Calculated properties

Cu2ZnSiSe4 (space group Pmn21, #31), Si-on-Zn antisite defect, growth conditions most conducive to defect formation
functional: r2SCAN with HSE06 band edges
remark: further charges may be stable
formation energy with Fermi level in mid gap: 2.02 eV

Mg4ZrN4 (space group P-1), C on N's site, site 2i at 0.5 0.8 0.9, in the growth that favours it most
functional: r2SCAN with HSE06 band edges
formation energy with Fermi level in mid gap: 1.93 eV

Sr2SnS4 (space group Ama2), S on Sn's site, in the growth that favours it most
functional: r2SCAN+rVV10 with HSE06 band edges
remark: further charges may be stable
formation energy with Fermi level in mid gap: 2.34 eV

AlTaO4 (space group C2/m), Ti on Ta's site, in the growth that favours it most
functional: r2SCAN with HSE06 band edges
formation energy with Fermi level in mid gap: 0.33 eV

beta-La2WO6, O monovacancy, Wyckoff position 4a at (0.17, 0.3, 0.25), chemical potentials most favourable to the defect
functional: r2SCAN with HSE06 band edges
remark: further charges may be stable
formation energy with Fermi level in mid gap: -1.25 eV

CuScSb2S5 (space group Cmc21, #36), Cu monovacancy, growth conditions most conducive to defect formation
functional: r2SCAN+rVV10 with HSE06 band edges
formation energy with Fermi level in mid gap: 0.56 eV

Mg2C3 (space group Pnnm), Mg vacancy, in the growth that favours it most
functional: r2SCAN with HSE06 band edges
formation energy with Fermi level in mid gap: 3.10 eV

Ta2RuPtSn2 (space group I-42d, #122), Sb dopant on a Sn site, growth conditions most conducive to defect formation
functional: r2SCAN with HSE06 band edges
remark: further charges may be stable
formation energy with Fermi level in mid gap: 0.10 eV

MgHg2Se3 (space group Imm2, #44), Ni dopant on a Mg site, growth conditions most conducive to defect formation
functional: r2SCAN+rVV10 with HSE06 band edges
formation energy with Fermi level in mid gap: 0.50 eV

Sr4Cu2O7 (space group P21/c, #14), H at an interstitial site, μi fixed by the host's decomposition phases
functional: r2SCAN with HSE06 band edges
formation energy with Fermi level in mid gap: 0.56 eV

InSiSe3 (space group P-31m, #162), Se monovacancy, growth conditions most conducive to defect formation
functional: r2SCAN+rVV10 with HSE06 band edges
formation energy with Fermi level in mid gap: 1.51 eV

ordered Mg0.4Zn0.6Se0.2S0.8 (space group I-4m2, #119), Se monovacancy, growth conditions most conducive to defect formation
functional: r2SCAN with HSE06 band edges
remark: further charges may be stable
formation energy with Fermi level in mid gap: 2.45 eV

Ag2HgSnTe3S (space group Cm, #8), S monovacancy, growth conditions most conducive to defect formation
functional: r2SCAN+rVV10 with HSE06 band edges
remark: further charges may be stable
formation energy with Fermi level in mid gap: 1.19 eV

Bi2Ti4O11 (space group C2/m), O vacancy, site 4i at 0.06 0 0.67, in the growth that favours it most
functional: r2SCAN with HSE06 band edges
remark: further charges may be stable; By its imaginary polar vibration the perfect crystal would distort at 0 K, and these numbers are for the undistorted form
formation energy with Fermi level in mid gap: 0.03 eV

NaPrTe2 (space group Fd-3m, #227), N dopant on a Te site, growth conditions most conducive to defect formation
functional: r2SCAN+rVV10 with HSE06 band edges
formation energy with Fermi level in mid gap: 1.34 eV

okayamalite (Ca2SiB2O7), H at an interstitial site, growth conditions most conducive to defect formation
functional: r2SCAN with HSE06 band edges
formation energy with Fermi level in mid gap: 2.00 eV

half-Heusler HfCoSb (space group F-43m, #216), H at an interstitial site, growth conditions most conducive to defect formation
functional: r2SCAN with HSE06 band edges
formation energy with Fermi level in mid gap: 1.33 eV

PtP2O6 (space group Pmna, #53), Pt monovacancy, growth conditions most conducive to defect formation
functional: r2SCAN with HSE06 band edges
remark: further charges may be stable
formation energy with Fermi level in mid gap: 0.64 eV

Sr3Al2As4 (space group C2/c, #15), Tm dopant on a Sr site, site 4e, (x, y, z) = (0, 0.1, 0.25), μ limit with the lowest defect E_form
functional: r2SCAN+rVV10 with HSE06 band edges
formation energy with Fermi level in mid gap: 0.70 eV

α-CaAlF5, H at an interstitial site, growth conditions most conducive to defect formation
functional: r2SCAN with HSE06 band edges
formation energy with Fermi level in mid gap: 1.55 eV

C9H5CrNO4 (space group P21/c, #14), H monovacancy, position 4e, fractional coordinates 0.47, 0.16, 0.99, with the crystal's decomposition phases as atomic reservoirs
functional: r2SCAN+rVV10 with HSE06 band edges
formation energy with Fermi level in mid gap: 1.46 eV

SrBi2O4 (space group C2/m, #12), F dopant on an O site, Wyckoff position 4i (0.33, 0, 0.58), at the chemical potential limit that most favours the defect
functional: r2SCAN+rVV10 with HSE06 band edges
formation energy with Fermi level in mid gap: 0.08 eV

K5Y2Si4O13F (space group P21/m, #11), H at an interstitial site, growth conditions most conducive to defect formation
functional: r2SCAN with HSE06 band edges
formation energy with Fermi level in mid gap: 0.94 eV

SrSn3S4 (space group Pm, #6), Li dopant on a Sr site, growth conditions most conducive to defect formation
functional: r2SCAN+rVV10 with HSE06 band edges
formation energy with Fermi level in mid gap: -0.04 eV

ordered PbZr0.75Ti0.25O3 (space group P1, #1), Pb monovacancy, Wyckoff position 1a at (0.24, 0.5, 0.74), chemical potentials most favourable to the defect
functional: r2SCAN with HSE06 band edges
remark: further charges may be stable
formation energy with Fermi level in mid gap: 0.03 eV

KNaLaNbO5 (space group P4/nmm, #129), Ba dopant on a K site, growth conditions most conducive to defect formation
functional: r2SCAN with HSE06 band edges
remark: further charges may be stable
formation energy with Fermi level in mid gap: -1.06 eV

KH3Se2O8 (space group P21/c, #14), F dopant on an O site, position 4e, fractional coordinates 0.38, 0.22, 0.88, with the crystal's decomposition phases as atomic reservoirs
functional: r2SCAN with HSE06 band edges
formation energy with Fermi level in mid gap: 0.78 eV

LuY3O6 (space group C2), Zr on Lu's site, site 2a at 0 0.5 0, in the growth that favours it most
functional: r2SCAN with HSE06 band edges
formation energy with Fermi level in mid gap: -1.52 eV

ordered Sc0.25Ga0.75N (space group Cm, #8), C dopant on a N site, Wyckoff position 2a at (0.31, 0, 0.3), chemical potentials most favourable to the defect
functional: r2SCAN with HSE06 band edges
formation energy with Fermi level in mid gap: 1.75 eV

BaB2Se6 (space group Cmce, #64), B monovacancy, growth conditions most conducive to defect formation
functional: r2SCAN with HSE06 band edges
remark: further charges may be stable
formation energy with Fermi level in mid gap: 1.04 eV

Mg6ZrO8 (space group Fm-3m), interstitial Zr, in the growth that favours it most
functional: r2SCAN with HSE06 band edges
remark: further charges may be stable; The perfect crystal gains by a distortion that a defect or a carrier set off in another calculation, so it is probably unstable at 0 K, and these numbers are for the undistorted form
formation energy with Fermi level in mid gap: -3.46 eV

Nb2P4O15 (space group P21, #4), F dopant on an O site, Wyckoff position 2a at (0.16, 0.21, 0.32), chemical potentials most favourable to the defect
functional: r2SCAN with HSE06 band edges
remark: further charges may be stable
formation energy with Fermi level in mid gap: -0.98 eV